{"formula": "AlInAs2 (100) [zincblende (110)]/AlInP2 (100) [zincblende (110)] stack", "xc": "r²SCAN+rVV10", "remark": "not checked against measurements", "valence offset (film less substrate) [eV]": 0.50, "conduction offset (film less substrate) [eV]": -0.17}
{"formula": "C13H15BrNO5Re", "sg": "P-1", "xc": "r²SCAN+rVV10", "energy above hull [meV/atom]": 204, "cohesive energy [eV/atom]": 4.90, "density [g/cm³]": 2.34, "formation energy with spin-orbit coupling [eV/atom]": -0.351}
{"formula": "amorphous Sn66Ga18In16 oxide", "xc": "r²SCAN+rVV10", "remark": "a learned potential made the glass", "density [g/cm³]": 6.437, "Young's modulus [GPa]": 125.486, "mean coordination of the cations": 5.616, "mean bond length [Å]": 2.053, "formation energy [eV/atom]": -1.789}
{"formula": "In2GeS4", "sg": "Pnma", "case": "S vacancy, site 4c at 0.38 0.25 0.47", "xc": "HSE", "remark": "further charges may be stable", "transition level above valence band (+2/0) [eV]": 0.91, "transition level below conduction band (+2/0) [eV]": 0.38}
{"formula": "tungsten sulfide selenide", "sg": "P-3m1", "case": "F replacing Se (F_Se)", "xc": "r²SCAN+rVV10 with HSE06 band edges", "transition level above valence band (+1/0) [eV]": 0.54, "transition level below conduction band (+1/0) [eV]": 0.85, "transition level above valence band (0/-1) [eV]": 1.29, "transition level below conduction band (0/-1) [eV]": 0.10}
{"formula": "krypton", "sg": "Im-3m", "xc": "LDA", "volume [Å³/atom]": 39}
{"formula": "Ag2CuTaTe4", "sg": "P-42m", "case": "(110) surface plane, terminated by a half layer of Ag2Te2, with CuTaTe2 beneath, from the bulk band edges", "xc": "HSE", "surface electron affinity [eV]": 2.9}
{"formula": "Sr4Mg3In", "sg": "P4/mmm", "xc": "r²SCAN", "mean Bader basin volume (Sr) [Å³]": 24.6, "mean Bader basin volume (Mg) [Å³]": 46.7, "mean Bader basin volume (In) [Å³]": 49.1}
{"formula": "In4AlAs5", "sg": "R3m", "xc": "r²SCAN", "mean electron effective mass [m_e]": 0.03}
{"formula": "SnTiSSe3", "sg": "Pm", "xc": "BEEF-vdW", "formation energy [eV/atom]": -0.7}
{"formula": "hexagonal lanthanum(III) oxide", "case": "Hf–O defect pair (Hf_La–O_i)", "xc": "r²SCAN", "remark": "the host may rearrange around Hf_La–O_i(-3)", "metastable transition level above valence band (-2/-3) [eV]": 4.51}
{"formula": "Xe (111)/CdP2 (100) stack", "xc": "r²SCAN+rVV10 with HSE06 band edges", "valence offset (film less substrate) [eV]": -3.14, "conduction offset (film less substrate) [eV]": 1.71}
{"formula": "CoPdAs", "sg": "F-43m", "case": "fixed RuPdAs cell", "xc": "r²SCAN", "mean distance to the nearest neighbour [Å]": 2.488, "mean distance from the Co site to its 4 nearest neighbours [Å]": 2.488}
{"formula": "CoSi2 on top of Si (001), with interfacial Pt", "xc": "r²SCAN with HSE06 band edges", "remark": "this method failed its lab check", "electron barrier [eV]": 0.60, "hole barrier [eV]": 0.52}
{"formula": "WFe2Al", "sg": "P4/mmm", "case": "(110) surface plane, film 8.1 angstroms in thickness", "xc": "HSE", "density of states within about 0.2 eV of the Fermi level [states/eV per atom]": 0.251}
{"formula": "silicon dicarbodiimide", "sg": "Pn-3m", "case": "conduction-band electrons", "xc": "r²SCAN with spin–orbit coupling", "Seebeck coefficient at 600 K (doping 1e+18 per cm³) [μV/K]": -774, "Seebeck coefficient at 600 K (doping 1e+19 per cm³) [μV/K]": -576, "Seebeck coefficient at 600 K (doping 1e+20 per cm³) [μV/K]": -378, "Seebeck coefficient at 600 K (doping 1e+21 per cm³) [μV/K]": -181}
{"formula": "BaZn2Sb2", "sg": "Pnma", "case": "(001) surface, ending in Ba over Sb", "xc": "r²SCAN+rVV10", "surface energy [J/m2]": 0.7}
{"formula": "zinc rhodate spinel", "case": "Al replacing Zn (Al_Zn)", "xc": "r²SCAN with HSE06 band edges", "remark": "further charges may be stable", "transition level above valence band (+1/0) [eV]": 2.69, "transition level below conduction band (+1/0) [eV]": 0.21}
{"formula": "CuMg2GaSe4", "sg": "I-42m", "case": "Si on Ga's site, in the growth that favours it most", "xc": "r²SCAN with HSE06 band edges", "remark": "further charges may be stable", "formation energy with Fermi level in mid gap [eV]": 0.61}
{"formula": "Ba2Ag5Au12", "sg": "R-3m", "xc": "r²SCAN", "absorption of a small sphere in water (400 to 700 nm) [μm²/μm³]": 33, "absorption of a small sphere in water (700 to 1350 nm) [μm²/μm³]": 4.1}
{"formula": "tetragonal SrC2", "sg": "I4/mmm", "case": "-4.5% biaxial strain in the (001) plane", "xc": "HSE", "theoretical smallest direct gap [eV]": 3.532, "energy relative to the unstrained cell [meV/atom]": 32.55, "mean in-plane stress, positive in tension [GPa]": -6.757}
{"formula": "V6NiPd", "sg": "Pm-3", "xc": "r²SCAN", "mean interband ε2 from 800 to 2500 nm": 69}
{"formula": "Y2FeSn4", "sg": "Amm2", "xc": "r²SCAN", "electrons per atom (filled shells, Sn 5p)": 2.8, "band centre from the Fermi level (filled shells, Sn 5p) [eV]": -2.94}
{"formula": "InSbSe3", "sg": "Cmc21", "case": "+3% uniaxial deformation along [100]", "xc": "LDA", "volume [Å³/atom]": 26}